Calculated properties

According to hybrid DFT (HSE06), Cs1 Ge1 Sb3 Sn2 (#62) has a formation energy of -0.17 eV per atom.
According to MACE-MPA-0 (machine-learned potential), C1 Si1 Zr2 (#194) has a shear modulus (Hill average) of 94.45 GPa, a Young's modulus (Hill average) of 231.9 GPa, an elastic constant C11 of 256.3 GPa, an elastic constant C12 of 85.86 GPa, an elastic constant C13 of 87.83 GPa and an elastic constant C33 of 242.7 GPa.
At the DFT (r2SCAN) level, Ag2 Ni1 O2 Se2 Sr2 (#139) shows an electrons per atom (filled shells, Se 4p) of 5.1 and a band centre from the valence band top (filled shells, Se 4p) of -2.68 eV.
According to hybrid DFT (HSE06), a C-for-O substitution complexed with the Cu interstitial (C_O–Cu_i) in monoclinic hafnium dioxide (remark: the host may rearrange around C_O–Cu_i(+4); a level of C_O–Cu_i may be missing) has a net spin moment (charge +4) of 1 μB.